r2SCAN+rVV10 with HSE06 band edges predicts that cubic Cu3TaS4(110) covered by skutterudite IrSb3(110) has a CBM of IrSb3 relative to Cu3TaS4 of -0.512 eV.

mBEEF predicts that Mg2OS [Pmmn] has a theoretical band gap of 4.17 eV.

r2SCAN+U predicts that Mg2NiO3 [C2/m] has a C11 of 355 GPa, a C12 of 97.9 GPa, a C13 of 92.4 GPa, a C22 of 355 GPa, a C23 of 92.5 GPa and a C33 of 355 GPa.

GW (G0W0@r2SCAN) predicts that Ca2MgS3 [No. 164] has a theoretical E_g (direct) of 5.42 eV, a renormalisation factor Z at the valence-band maximum of 0.78 and a CBM quasiparticle weight Z of 0.82.

DFT (r2SCAN) predicts that Ca3In4Al2 [No. 12] has a Ca 3d PDOS at E_F (states/eV/Ca atom) of 0.44, an In 5s PDOS at E_F (states/eV/In atom) of 0.038, an In 5p PDOS at E_F (states/eV/In atom) of 0.41 and an Al 3p PDOS at E_F (states/eV/Al atom) of 0.19.

optB86b-vdW, Reuss's bound, as under hydrostatic pressure gives Rb2CuCl4 [No. 64] a bulk modulus K of 17 GPa.

DFT (r2SCAN) predicts that the (100) facet of CuNiO2 [No. 12] (12.1-Å-thick slab) (remark: doubtful) has a net magnetic moment μ of 0.25 Bohr magnetons per atom.

r2SCAN+rVV10 gives Mg2Ga2S5 [No. 164] a one-dimensional rms displacement of Mg atoms at 298 K of 0.104 angstrom, a one-dimensional rms displacement of Ga atoms at 298 K of 0.095 angstrom and a one-dimensional rms displacement of S atoms at 298 K of 0.095 angstrom.

hybrid DFT (HSE06) gives ZnBeO2 [No. 33] (temperature: 300) a κ_L along the highest-κ_L direction (BTE, HSE06, 300 K) of 23.92 W/(m·K), a direction-averaged LTC in the isotopically pure limit at 300 K (phonon BTE at the HSE06 level) of 23.78 W/(m·K), a τ_4ph⁻¹/τ_tot⁻¹ for heat-carrying phonons at T = 300 K (HSE06, Boltzmann equation) of 3.0 %, a phonon mean free path at 50% cumulative lattice thermal conductivity at 300 K (BTE, HSE06) of 198.2 nm, a lattice thermal conductivity along the a axis at 300 K from the Boltzmann transport equation with HSE06 of 20.35 W/(m·K) and a phononic thermal conductivity κ_ph parallel to the crystallographic b axis at 300 K from the BTE at the HSE06 level of 23.82 W/(m·K).

hybrid DFT (HSE06) gives Pb3SnCd2S6 [No. 164] a theoretical E_g (direct) of 0.960 eV.

DFT (r2SCAN) predicts that Al3Sn(BO3)4 [No. 155] has an elastic shear modulus of 103 GPa, an elastic modulus of 263 GPa, a Poisson coefficient of 0.28, a crystal density of 4.02 g cm⁻³, a bulk modulus (K) of 190 GPa and a universal anisotropic index of 0.62.

DFT (r2SCAN) predicts that ZnGaAl3 [No. 11] has a number of electrons in occupied 3d states per Zn atom of 9.9, a zinc 3d band centre (filled states only, Fermi level at zero) of -7.97 eV, a number of electrons in occupied 4s states per Ga atom of 1.2, a gallium 4s band centre (filled states only, Fermi level at zero) of -5.78 eV, a number of electrons in occupied 4p states per Ga atom of 2.2 and a gallium 4p band centre (filled states only, Fermi level at zero) of -4.18 eV.

hybrid DFT (HSE06) gives LaBi2O4Br [No. 123] a theoretical band gap of 2.08 eV.

DFT (r2SCAN) gives BaSiTe3 [C2/m] a reciprocal of the direction-averaged inverse hole effective mass of 0.508 mₑ.

DFT (r2SCAN) gives FePd2Pt5 [No. 139] a J_s of 0.58 T and a spin polarisation P(E_F) of 8 %.

optB88-vdW gives Fe5PtCoNi3 [P4mm] a net magnetic moment μ of 1.68 Bohr magnetons per atom.

DFT (r2SCAN) gives YNi3AlB [No. 191] a reflection dip wavelength λ_dip of 450 nm and a reflectivity at the dip wavelength of 36 %.

r2SCAN+rVV10 gives Hf-La-O glass (cation ratio Hf:La = 60:40) (remark: a learned potential made the glass) a specific heat capacity in the harmonic approximation at 100 K of 0.135 J g⁻¹ K⁻¹, a specific heat capacity in the harmonic approximation at 150 K of 0.193 J g⁻¹ K⁻¹, a specific heat capacity in the harmonic approximation at 200 K of 0.237 J g⁻¹ K⁻¹, a specific heat capacity in the harmonic approximation at 250 K of 0.268 J g⁻¹ K⁻¹, a specific heat capacity in the harmonic approximation at 300 K of 0.290 J g⁻¹ K⁻¹ and a specific heat capacity in the harmonic approximation at 400 K of 0.317 J g⁻¹ K⁻¹.

r2SCAN+rVV10 gives Rb3InS3 [No. 12] an average QTAIM charge of Rb of 0.81 e, an average QTAIM charge of In of 1.25 e and an average QTAIM charge of S of -1.23 e.

DFT (r2SCAN) gives Pr2NCl3 [No. 72] (remark: has imaginary modes) a high-frequency dielectric constant of 4.15, a refractive index of 2.04, an optical birefringence of 0.113, a normal-incidence reflectance below the band gap of 0.117, an electronic part of the polarisability (α_el) of 17.8 Å³ per formula unit and a highest longitudinal-optic (LO) polar mode frequency of 566 cm-1.

HSE03 gives Ti2CAs [No. 166] a theoretical band gap of 0.00 eV.

r2SCAN with HSE06 band edges predicts that interstitial Mg in Mg3ZnO4 [P4/mmm] (remark: further charges may be stable) has a number of unpaired electrons (q = +2) of 0.00 and a number of unpaired electrons (q = +1) of 1.

r2SCAN with hybrid band edges predicts that a-InLaO3 in contact with GaN (remark: a learned potential made the glass; this method failed a lab check: barrier for electrons) has a CBM of InLaO3 relative to GaN of -0.147 eV.

r2SCAN+U and HSE06 predicts that FeF3 [No. 227] has a highest longitudinal-optic (LO) polar mode frequency of 630 cm-1.

As measured, RbCl (Fm-3m) has a band gap of 8.2 eV (NaCl type). G0W0@PBE predicts that B1 RbCl (structure relaxed with r2SCAN+rVV10) has a theoretical band gap of 8.00 eV.

DFT (r2SCAN) predicts that MgSi2CN2 [No. 9] has a net magnetic moment μ of 0.00 Bohr magnetons per atom.

r2SCAN+rVV10 with HSE06 band edges gives barium incorporated on the indium sublattice in InP (under the most favorable growth conditions for the defect) a defect formation enthalpy with the Fermi energy at midgap of 2.98 eV.

DFT (r2SCAN) predicts that ramsdellite TiO2 [Pnma] (at 300 K) has a frequency at which the normalised accumulated lattice thermal conductivity reaches 50% of 77 cm-1 and a frequency at which the normalised accumulated lattice thermal conductivity reaches 90% of 266 cm-1.

DFT (r2SCAN) gives GaVO4 [Pnc2] a Kurtz–Perry effective second-harmonic generation coefficient d_KP of 20.3 pm/V, a maximum SHG coefficient d for parallel pump and harmonic polarizations of 28.0 pm/V and a Miller's ratio of 0.142 pm/V.

GFN1-xTB (tight binding) gives Ga4AlP4As [No. 119] an elastic modulus C44 of 46.63 GPa, a Poisson's ratio (Hill) of 0.268, a hardness (Vickers, empirical estimate) of 5.536 GPa, a longitudinal wave speed c_L in a polycrystal of 5.568 km s⁻¹, a S-wave velocity of the polycrystalline material of 3.137 km s⁻¹ and a Θ_D (elastic) of 368.1 K.

r2SCAN with spin–orbit coupling gives Sr2CaAs2 [Ibam] a Seebeck coefficient S_a of the undoped material at 900 K of -811 uV/K, an intrinsic S_bb(900 K) of 304 uV/K and a c-axis Seebeck coefficient α_c (undoped, T = 900 K) of 224 uV/K.

DFT (r2SCAN) gives CaLa3Rh4O12 [No. 6] a ρλ figure of merit along the worst transport axis of 105 ×10⁻¹⁶ Ω m² and a current spin polarisation P of -94 %.